Computed values

Formula  Space group  Functional  Result
cubic Mo₃Ti  #225  r²SCAN  unit-cell volume (16 atoms) 249.7 Å³; volume per atom 15.60 Å³
orthorhombic GaInPAs  #25  PET-MAD-S 1.6+D3(BJ) (machine-learned potential)  unit-cell volume 95.31 Å³; number of atoms in the cell 4
BaPtIn4  Cmcm  r²SCAN  unit-cell volume (Z = 4) 622.3 Å³
triclinic Bi₄O₇  #2  r²SCAN  unit-cell volume 344.1 Å³; number of atoms in the cell 22
rhombohedral IrNaSe₂  #160  r²SCAN  unit-cell volume (hexagonal axes) 250.4 Å³; number of atoms in the cell 12
tetragonal Ga₂AgKS₄  #121  PET-MAD-S 1.6 (machine-learned potential)  unit-cell volume (16 atoms) 382.6 Å³
tetragonal Al₄Nb₂Zr  #139  r²SCAN  unit-cell volume (14 atoms) 245.8 Å³
orthorhombic GaAgHf  #38  r²SCAN  unit-cell volume (6 atoms) 106.9 Å³; volume per atom 17.82 Å³
Ti2Ta2C3O  R-3m  r²SCAN  unit-cell volume (hexagonal axes) 254.4 Å³; number of atoms in the cell 24
tetragonal GaPb₂BaO₄F  #140  SevenNet-l3i5+D3(BJ) (machine-learned potential)  unit-cell volume (36 atoms) 576.0 Å³
orthorhombic Zr₂Ac₂O₇  #74  HSE  unit-cell volume 661.3 Å³; number of atoms in the cell 44; volume per atom 15.03 Å³
BaIn2  Imma  r²SCAN  unit-cell volume 391.3 Å³; number of formula units Z 4
TaWMoAs3  P3m1  r²SCAN  unit-cell volume 99.29 Å³; number of formula units Z 1
cubic KBiS₂ (potassium bismuth sulfide)  #227  r²SCAN  unit-cell volume 1728 Å³; number of formula units Z 16
tetragonal Al₃NiCo₂  #123  r²SCAN  unit-cell volume (6 atoms) 68.44 Å³
V6GaSb  Amm2  r²SCAN  unit-cell volume (16 atoms) 229.6 Å³; volume per atom 14.35 Å³